Calculated properties

| Compound | Symmetry | Method | Remark | Calculated VBM–CBM gap [eV] |
|---|---|---|---|---|
| Fe4Sb5O13 | #2 | HISS | not the ground state | 2.9 |
| HgZnSeTe | R3m | WC | - | 0.0 |
| AgCd2InS4 | #121 | evGW0@PBEsol | - | 1.6 |
| Ag2CdGeSe4 | I-4 | HSE06 | - | 1.1 |
| Cs2InVBr6 | #225 | r2SCAN+U+rVV10 | - | 0.6 |
| RuI3Br | #11 | HSE06 | - | 0.7 |
| Tl2Sr2Pb2Mg3Ge4S16 | #122 | HSE06 | - | 3.3 |
| Cs2Li2RhO4 | #71 | HSE06 | - | 1.8 |